Crystal	Space group	Method	Result
UB2O6	C2, no. 5	r²SCAN+rVV10	volume of the conventional unit cell 225.0 Å³; number of formula units Z 2
Mg2Pb3Se3S2	Imm2, no. 44	HSE	volume of the conventional unit cell 498.4 Å³; number of atoms in the cell 20; volume per atom 24.92 Å³
MnFeNiAl	F-43m, no. 216	MACE-MPA-0 (machine-learned potential)	volume of the conventional unit cell 189.7 Å³; number of atoms in the cell 16
Ti2SnO6	C222, no. 21	GGA-PBE	volume of the conventional unit cell 385.1 Å³; number of atoms in the cell 18; volume per atom 21.40 Å³
RhZn13	C2/m, no. 12	r²SCAN	volume of the conventional unit cell (28 atoms) 399.0 Å³
HfZr2TiPt4	P1, no. 1	r²SCAN	volume of the conventional unit cell 146.5 Å³; number of formula units Z 1
Sc4ZrCd5	P4/mmm, no. 123	HSE12s	volume of the conventional unit cell 221.0 Å³; number of formula units Z 1
UOF4	R3m, no. 160	r²SCAN+rVV10	volume of the conventional unit cell (hexagonal axes, 54 atoms) 841.9 Å³
FeB2	Pnma, no. 62	GGA-PBEsol	volume of the conventional unit cell (Z = 4) 84.36 Å³
NaCl-type NpBi	-	HSE	volume of the conventional unit cell 258.0 Å³; number of atoms in the cell 8
LiScSe2	P3m1	GGA-PBEsol	volume of the conventional unit cell (4 atoms) 87.51 Å³
Cs2PtC2	P-3m1, no. 164	PET-OMAD-S (machine-learned potential)	volume of the conventional unit cell (Z = 1) 140.1 Å³; volume per atom 28.01 Å³
B2 RuSi	-	LDA	volume of the conventional unit cell 24.37 Å³; number of atoms in the cell 2
cristobalite-like GeSe2	I-42d, no. 122	HSEsol	volume of the conventional unit cell 324.4 Å³; number of atoms in the cell 12; volume per atom 27.03 Å³
Mg2MnB6	C2/m	PET-OMat-S (machine-learned potential)	volume of the conventional unit cell 158.8 Å³; number of atoms in the cell 18
CaNi2GeSi	I4mm, no. 107	r²SCAN	volume of the conventional unit cell (Z = 2) 157.2 Å³